Simulation summary

Sb3O4F (space group P21/c), at T = 300 K by r2SCAN -> lattice thermal conductivity 1.3 W/(m K), isotopically pure lattice thermal conductivity 1.3 W/(m K), lattice thermal conductivity in 100 nm grains 1.1 W/(m K), lattice thermal diffusivity 0.69 mm²/s, isochoric heat capacity 1.94 MJ/(m³ K), heat capacity weighted anharmonic linewidth percent of frequency 3.1
Zn6CuNi (space group I4/mmm) by r2SCAN -> interband ε2 (3 eV) 12, interband ε2 (5 eV) 5.9